| Crystal | Space group | Functional | Result |
|---|---|---|---|
| Co3Pd3In2Sn2 | Pmm2 | PET-OMat-S (machine-learned potential) | conventional cell volume (Z = 1) 176.9 Å³ |
| CaPdGa2Si | C2 | HISS | unit-cell volume (Z = 2) 181.8 Å³ |
| TmPdP | Pnma, #62 | r2SCAN+rVV10 | unit cell volume 204.6 Å³; number of formula units Z 4 |
| Mg3CaO4 | Cmmm, #65 | r2SCAN | unit cell volume (Z = 2) 167.4 Å³ |
| Li3BiO3 | R-3, #148 | r2SCAN | unit cell volume (hexagonal axes) 557.3 Å³; number of atoms in the cell 42 |
| SnGeF8 | C2/m | LDA | cell volume 229.5 Å³; number of atoms in the cell 20; volume per atom 11.47 Å³ |
| Pb2SSe | R-3m | PBEsol | cell volume (hexagonal axes) 322.8 Å³; number of atoms in the cell 12; volume per atom 26.90 Å³ |
| BaSnF6 | Fm-3m, #225 | LDA | volume of the unit cell (Z = 4) 715.1 Å³ |